r2SCAN predicts that orthorhombic B2 Be1 N4 Si1 (space group No. 31) has a magnetic moment of 0.00 μB/formula unit.

r2SCAN+D4 predicts that monoclinic LiOH·H<sub>2</sub>O (space group No. 6) has a magnetic moment of 0.00 μB/formula unit.

HSE06 gives AgMn2FeS4 (space group I-42m) a magnetic moment of 5.00 μB/formula unit.

r2SCAN+rVV10 predicts that monoclinic Ga1 S1 Se4 Y6 (space group No. 12) has a magnetic moment of 0.00 μB/formula unit.

PBE gives orthorhombic B5 Ce2 Ti1 (space group No. 51) a magnetic moment of 0.00 μB/formula unit.

PBEsol gives FeCo2Zn (space group Fm-3m) a magnetic moment of 4.74 μB/formula unit.

r2SCAN+U gives triclinic Ba4 Bi2 Co4 O13 (space group No. 1) a magnetic moment of 0.00 μB/formula unit.

PBE gives Tl2ThCl6 (space group P21/c) a magnetic moment of 0.00 μB/formula unit.

r2SCAN predicts that MnBe3AlB (space group R3m) has a magnetic moment of 0.00 μB/formula unit.

r2SCAN+rVV10 gives rhombohedral Mg1 S2 Y1 (space group No. 166) a magnetic moment of 0.00 μB/formula unit.

r2SCAN gives trigonal Ba3 Nb2 O9 V1 (space group No. 164) a magnetic moment of 0.00 μB/formula unit.

MS-B86bl predicts that tetragonal Co2 Cr1 Mo1 Ti4 (space group No. 123) (remark: another spin order may be lower) has a magnetic moment of 2.86 μB/formula unit.

LDA gives cubic C1 Pb1 Ti3 (space group No. 221) a magnetic moment of 0.00 μB/formula unit.

PBEsol+SOC gives Mg2Mn2S3Te (space group R3m) (remark: another spin order may be lower) a magnetic moment of 9.99 μB/formula unit.

r2SCAN predicts that hexagonal C1 S1 Tl2 V1 (space group No. 187) (remark: another spin order may be lower) has a magnetic moment of 1.03 μB/formula unit.

vdW-DF-C09 predicts that monoclinic Cr1 Fe2 Nb2 Ru1 (space group No. 12) (remark: another spin order may be lower) has a magnetic moment of 0.99 μB/formula unit.